Computed values

Calculations on orthorhombic AgLaCaSe2S (space group No. 63) with r²SCAN yield a cell volume V (Z = 4) of 577.2 Å³ and a volume per atom of 24.05 Å³.
With r2SCAN0, we obtain for cubic HfMg16Si7O32 (space group No. 215) a cell volume V of 528.6 Å³, a number of atoms in the cell of 56 and a volume per atom of 9.440 Å³.
Calculations on double perovskite MgBa2TeO6 with GGA-PBE yield a cell volume V (Z = 4) of 554.8 Å³.
With SevenNet-0 (machine-learned potential), we obtain for hexagonal FeGe (space group No. 191) a cell volume V of 86.48 Å³ and a number of atoms in the cell of 6.
With GGA-PBEsol, we obtain for monoclinic PNO (space group No. 9) a cell volume V of 152.6 Å³, a number of formula units Z of 4 and a volume per atom of 12.72 Å³.
With r²SCAN, we obtain for trigonal YSc5O9 (space group No. 156) a cell volume V of 171.3 Å³ and a number of atoms in the cell of 15.
Calculations on orthorhombic Ca5CAs2 (space group No. 26) with r2SCAN+rVV10 yield a cell volume V of 800.0 Å³, a number of atoms in the cell of 32 and a volume per atom of 25.00 Å³.
Calculations on heterogenite-3R (CoO2H) with r²SCAN yield a cell volume V (hexagonal axes) of 90.96 Å³ and a number of formula units Z of 3.
With DFT-LDA, we obtain for trigonal ordered WSe0.5Te1.5 (space group No. 156) a cell volume V (6 atoms) of 138.3 Å³.
Calculations on DyCuAs2 (space group P4/nmm) with r²SCAN yield a cell volume V of 148.4 Å³ and a number of atoms in the cell of 8.
Calculations on Ba3VPt4 (space group I-43m) with r²SCAN yield a cell volume V (16 atoms) of 422.6 Å³.
Calculations on HfTiSnSe5S (space group Cm) with HSE06+D3 yield a cell volume V of 444.8 Å³ and a number of formula units Z of 2.